DFT results

r²SCAN predicts that Mg1 O5 Zr2 [Cmcm] has an upper limit of the phonon spectrum of 808 1/cm, an ω_LO,max at Γ of 808 1/cm, a DOS-weighted average phonon frequency ω_av of 366 1/cm, a Debye temperature θ_D from the average phonon frequency of 702 K, a width of the widest forbidden frequency range between phonon bands of 0 1/cm and a zero-point vibrational energy (ZPVE) of 68.1 meV atom⁻¹.
PET-OMAD-S (machine-learned potential) predicts that RuB [P-6m2] (+1.2% biaxial strain in the (11-20) plane) (remark: without LO-TO splitting) has a highest-frequency Γ mode without LO–TO splitting of 549 1/cm.
r2SCAN+U predicts that LiVO(PO4)·2H2O [Cmce] has a number of 2p electrons per oxygen atom in filled states of 5.0 and a centre of gravity of the occupied O 2p states with respect to the top of the valence band of -4.63 eV.
DFT-LDA predicts that a (100) slab of Cl2 Cs2 F2 Pb1 [I4/mmm] (d_slab = 4.9 Å) has a surface ionization energy of 5.81 eV.